DFT results

Formula & Space group & Method & Result \\
\hline
MgS & F-43m & DFT-HSE06 & unit cell volume (Z = 4) 181.6 Å³ \\
Ag4Al3 & I4mm & EAM (force field) & conventional cell volume (Z = 2) 234.8 Å³; volume per atom 16.77 Å³ \\
SnMg$_2$Se$_4$ & I$\bar{4}$2m, #121 & DFT-r2SCAN & conventional cell volume 405.8 Å³; number of formula units Z 2 \\
K2TiTeO6 & Fm-3m & mBEEF & cell volume 482.3 Å³; number of formula units Z 4; volume per atom 12.06 Å³ \\
tetragonal Nb$_4$N$_3$ & - & DFT-PBEsol & conventional cell volume (14 atoms) 163.2 Å³ \\
CaSrZr2O6 & P4/mmm & DFT (LDA) & cell volume V 136.2 Å³; number of formula units Z 1; volume per atom 13.62 Å³ \\
Th$_3$Y & Pm$\bar{3}$m, #221 & DFT-PBEsol & volume of the unit cell 122.2 Å³; number of formula units Z 1 \\
BiTlAg$_2$Cl$_6$ & R3, #146 & DFT-PBEsol & unit-cell volume (hexagonal axes) 814.6 Å³; number of formula units Z 3 \\
MoZrSi$_2$C$_4$ & P3m1, #156 & DFT (LDA) & unit cell volume (8 atoms) 97.69 Å³ \\
TaHfBa$_2$O$_6$ & P4/mmm, #123 & DFT-PBEsol & volume of the unit cell 138.8 Å³; number of formula units Z 1 \\
BaSrTi2O6 & P4mm & RPBE & unit-cell volume (10 atoms) 133.2 Å³ \\
Rh2TiSn & I4/mmm & DFT-r2SCAN & cell volume (Z = 2) 124.4 Å³; volume per atom 15.55 Å³ \\
diarsenic trioxide (As$_2$O$_3$) & P6/mmm, #191 & vdW-DF3-opt2 & volume of the unit cell (10 atoms) 232.4 Å³ \\
Sn$_7$CoIr$_2$ & I4/mmm, #139 & DFT-PBE & unit cell volume 842.0 Å³; number of atoms in the cell 40 \\
Ag2MoBr6 & P-31c & r2SCAN+rVV10 & conventional cell volume 482.8 Å³; number of atoms in the cell 18 \\
PdLi$_3$H$_3$ & P4/mmm, #123 & DFT-r2SCAN & unit cell volume (Z = 1) 65.66 Å³; volume per atom 9.380 Å³ \\
BaThSb2 & I41/amd & DFT-r2SCAN & cell volume 601.9 Å³; number of formula units Z 4; volume per atom 37.62 Å³ \\
Ba3Zn2O5 & Immm & DFT-PBEsol & unit cell volume 328.8 Å³; number of formula units Z 2; volume per atom 16.44 Å³ \\
CoSr$_2$NaN$_3$ & P2$_1$/m, #11 & DFT-r2SCAN & cell volume V 255.8 Å³; number of formula units Z 2 \\
titanium(II) chloride (TiCl$_2$) & P$\bar{3}$m1, #164 & r2SCAN+U & unit-cell volume (3 atoms) 73.26 Å³ \\
V$_2$Ag$_2$MgF$_{14}$ & C2/m, #12 & PBE+U & cell volume (38 atoms) 515.3 Å³ \\
AuLi$_2$I & Fm$\bar{3}$m, #225 & SevenNet-l3i5 (machine-learned potential) & unit cell volume 346.4 Å³; number of atoms in the cell 16; volume per atom 21.65 Å³ \\
SnSi3 & P3m1 & DFT (LDA) & volume of the unit cell 90.25 Å³; number of atoms in the cell 4 \\
Rb2AuBr3Cl & Amm2 & DFT-PBEsol & unit-cell volume 492.4 Å³; number of atoms in the cell 14 \\
SbSeI & Pmn21 & r2SCAN+rVV10 & cell volume V (6 atoms) 204.9 Å³; volume per atom 34.15 Å³ \\
MnCu$_{16}$Ba$_7$O$_{16}$ & I$\bar{4}$2m, #121 & r2SCANh & unit cell volume (Z = 2) 1262 Å³ \\
Cu$_2$AgLi$_2$ & I4/mmm, #139 & BEEF-vdW & unit cell volume 142.4 Å³; number of formula units Z 2; volume per atom 14.24 Å³ \\
LiF & Fm-3m & PBE+D3(BJ) & volume of the conventional unit cell (8 atoms) 64.78 Å³; volume per atom 8.097 Å³ \\
In$_2$Te & R$\bar{3}$m, #166 & BLYP & cell volume (hexagonal axes) 751.7 Å³; number of atoms in the cell 18 \\
MoLuN$_3$ & Ama2, #40 & DFT-r2SCAN & unit cell volume 280.1 Å³; number of atoms in the cell 20 \\
Au2In2SnSb & P-4m2 & MACE-MPA-0 (machine-learned potential) & unit cell volume 155.0 Å³; number of formula units Z 1 \\
Li2PtAl & F-43m & DFT-r2SCAN & unit cell volume 219.4 Å³; number of atoms in the cell 16 \\